Calculated properties

formula; symmetry; case; method; average volume per atom [Å3/atom]
Ru7IrO16; Immm; -; r2SCAN; 10.5
Co2TeO6; P4_2/mnm; -; r2SCAN+U; 9.6
SnSe1.259Te0.741; P-3m1; random alloy; r2SCAN+rVV10; 28.9
Li2HfI6; P-31m; -; HSE06+D3; 35.1
ordered Ba0.2Sr0.8MoO3; P4/mmm; -; r2SCAN+U; 13.1
CaCoGe; P4/nmm; at 6 GPa; PBEsol; 17.0
CuNi3O6; Cmmm; -; r2SCAN; 9.1
Sr2SiF8; C2/m; +1% uniaxial strain along [001]; LDA; 13.4
KBr2Cl4; I-42d; -; r2SCAN+rVV10; 30.1
PbMgSSe; P-4m2; -; HISS+SOC; 30.3
Ag2GaBS4; I-4; -; r2SCAN; 18.8
Ca3Au2Hg2Sb4; P-3m1; -; r2SCAN; 27.2